Computed values

1. intermetallic TiAl2 (P6_422, #181): r²SCAN+SOC unit cell volume (Z = 3) 149.8 Å³, volume per atom 16.65 Å³
2. ordered SnS1.5Se0.25Te0.25 (R3m, #160): HSE unit cell volume (hexagonal axes) 909.4 Å³, number of atoms in the cell 36
3. rubidium lithium sulfide RbLiS (P-6m2, #187): DFT-LDA unit cell volume (Z = 1) 69.53 Å³, volume per atom 23.18 Å³
4. In2CdGeO6 (P-6m2, #187): MACE-MPA-0 (machine-learned potential) unit cell volume 138.2 Å³, number of atoms in the cell 10
5. Cr2Tl4F2I5Cl (C2/m, #12): GGA-PBEsol unit cell volume 797.3 Å³, number of formula units Z 2
6. W7Ge3 (P4/nmm): r²SCAN unit cell volume 309.6 Å³, number of atoms in the cell 20
7. intermetallic MgHfBi (P4/nmm, #129): vdW-DF2 unit cell volume 155.3 Å³, number of atoms in the cell 6
8. TiSiO4 (Cmmm): r²SCAN unit cell volume 109.1 Å³, number of formula units Z 2
9. VTi2CN2 (Imm2, #44): GGA-PBE unit cell volume 114.3 Å³, number of formula units Z 2
10. intermetallic RhAu (P4/mmm, #123): r²SCAN unit cell volume (Z = 1) 31.53 Å³, volume per atom 15.77 Å³
11. Na2AlH5 (C2/c): r²SCAN unit cell volume 341.4 Å³, number of atoms in the cell 32, volume per atom 10.67 Å³
12. intermetallic MgHfPd2 (Cmmm, #65): SevenNet-l3i5 (machine-learned potential) unit cell volume (8 atoms) 145.2 Å³